DFT results

Compound & Symmetry & Method & Remark & Total spin moment [μB per formula unit] \\
\hline
copper metagermanate & R-3 & r2SCAN meta-GGA & - & 0.00 \\
Sr2MnCrAsO3 & P4/nmm & r2SCAN meta-GGA & - & 0.00 \\
Hf4GeC2 & Cmcm & r2SCAN+rVV10 & - & 0.00 \\
TiVRhGa & F-43m & DFT-LDA & - & 2.87 \\
Eu2InTaO6 & P21/c & r2SCAN meta-GGA & the magnetic order is undecided & 14.0 \\
LaCoAgSi2 & F222 & mBEEF & another spin order may be lower & 1.60 \\
Fe4Ni & R-3m & r2SCAN+rVV10 & - & 12.06 \\
Cr2NiO3 & P-3m1 & DFT (PBE) & - & 0.00 \\
Bi2Sb3As3O12 & P-1 & r2SCAN meta-GGA & - & 0.00 \\
NaTiV2O6 & Cm & DFT (PBEsol) & another spin order may be lower & 3.0 \\
VBe3 & Pm-3m & r2SCAN meta-GGA & - & 0.00 \\
MoZnInF6 & P312 & DFT (PBEsol) & - & 3.00 \\
Zr6Cr3IrPt2 & Cmmm & DFT (PBEsol) & doubtful: it relaxed to a cell whose proportions differ from the given one's by over 8%; another spin order may be lower & 1.62 \\
LaHg2 & P6/mmm & r2SCAN meta-GGA & - & 0.22 \\
Hf4Mo3Mn5 & P-6m2 & r2SCAN meta-GGA & - & 0.00 \\
Ti6NiRh & I4/mmm & r2SCAN meta-GGA & - & 0.00 \\
LuOsPd & P3 & r2SCAN meta-GGA & - & 0.00 \\
caesium hexachloromolybdate(IV) & I4/mmm & r2SCAN+U+rVV10 & - & 0.00 \\
Hf2VS4Te2 & Cm & r2SCAN+SOC & another spin order may be lower & 1.43 \\
Mn2Si & C2/m & r2SCAN meta-GGA & - & 4.82 \\
Ca5Al2As2S5 & P3m1 & r2SCAN meta-GGA & - & 0.00 \\
CaZr4Se8 & R-3m & r2SCAN+rVV10 & - & 0.00 \\
Li4Mg2GaAl & P-4m2 & r2SCAN meta-GGA & - & 0.00 \\
Zr2TiFe3 & R-3m & r2SCAN meta-GGA & doubtful; another spin order may be lower & 3.71 \\
MnCo3 & Pm-3m & r2SCAN meta-GGA & doubtful & 9.03 \\
NiTi2O5 & Cmc21 & r2SCAN+U & - & 0.00 \\
Tl2MnSiTe4 & I-42m & MS-B86bl & - & 0.00 \\
CsPdPuCl6 & P312 & r2SCAN+U & - & 3.00 \\
CaHgPb2 & P4/mmm & r2SCAN meta-GGA & - & 0.00 \\
epsilon-triiron nitride & - & DFT (PBEsol) & - & 5.71 \\
K5CoSeO2 & P4/mmm & HSE06 hybrid DFT & other calculations of this phase find no net moment & 2.00 \\
Na12LiTl6 & R-3 & r2SCAN+rVV10 & - & 0.00 \\